Calculated properties

Q: What does r2SCAN give for Sr2CaMg3 (space group P4/mmm)?
A: The strontium 4d density of states at the Fermi energy per eV per strontium atom is 1.05 and the calcium 3d density of states at the Fermi energy per eV per calcium atom is 0.85.

Task: estimate the r2SCAN+rVV10 result for AgAl<sub>5</sub>Te<sub>8</sub> (space group F-43m, no. 216).
Answer: hull distance 68 meV per atom, E<sub>coh</sub> 3.42 eV per atom, crystallographic density D<sub>x</sub> 5.37 g/cc and SOC-corrected formation energy -0.414 eV per atom

Q: What does HSE06 give for Be<sub>3</sub>MgSeTe<sub>3</sub> (space group R3m, no. 160) (ε_[0001] = -2.4%, uniaxial)?
A: The computed energy gap is 2.36 eV.

Task: estimate the HSE06+D3(BJ) result for CuNCO (space group Cmcm).
Answer: computed energy gap 3.18 eV

Q: What does r2SCAN give for Sc<sub>3</sub>Ga<sub>4</sub> (space group Immm, no. 71)?
A: The average Bader volume per Sc atom is 12.7 Å^3 and the average Bader volume per Ga atom is 23.1 Å^3.

Task: estimate the r2SCAN result for PdCu<sub>6</sub>Zn (space group P-6m2, no. 187).
Answer: palladium 4d density of states at the Fermi energy per eV per palladium atom 0.28, copper 3d density of states at the Fermi energy per eV per copper atom 0.10 and zinc 3d density of states at the Fermi energy per eV per zinc atom 0.008

Task: estimate the r2SCAN result for In<sub>6</sub>AlAs<sub>2</sub>Sb<sub>5</sub> (space group Cm, no. 8).
Answer: cell volume per atom 32.3 Å^3/atom

Q: What does r2SCAN give for BaRu<sub>2</sub>Ge<sub>2</sub>B (space group P4/mmm, no. 123)?
A: The optical dielectric constant (real part, 633 nm) is 1.4 and the ε<sub>2</sub> at 633 nm is 14.

Task: estimate the r2SCAN result for La<sub>5</sub>Ge<sub>3</sub>F (space group I4/mcm, no. 140).
Answer: N(E<sub>F</sub>) 0.72 per eV per atom

Q: What does r2SCAN give for Sc<sub>5</sub>SiSe<sub>5</sub> (space group Cm, no. 8) (spin-orbit: if heavy)?
A: The r2SCAN resistivity of a square wire of width 8 nm at 300 K, including any spin-orbit correction is 70.1 μΩ-cm.

Q: What does r2SCAN give for SiO<sub>2</sub>/HfO<sub>2</sub> (amorphous, oxide dipole layer with Be/Yb = 50/50) (remark: a learned potential made the glass)?
A: The gate threshold voltage shift is 0.026 V, the thickness increment Δt is 1.78 angstrom and the formation energy E<sub>f</sub> per cation (crystalline oxide reference) is 0.292 eV.

Task: estimate the HSE06 result for Li-site Ce in α-lithium orthoborate (4e site (0.01, 0.23, 0.48)).
Answer: (0/2−) transition level above the valence band 6.36 eV and (0/2−) transition level below the conduction band 0.91 eV